Q: What does r2SCAN+rVV10 give for Y3InS in Cmcm, #63?
A: The energy above the hull (EAH) is 0.0 meV atom⁻¹, the cohesive energy per atom is 5.01 eV/atom, the Fermi-level density of states is 0.52 per eV per atom, the bare electronic specific heat coefficient γ is 6.10 mJ/(mol K²) and the mass per unit volume is 5.24 g/cm^3.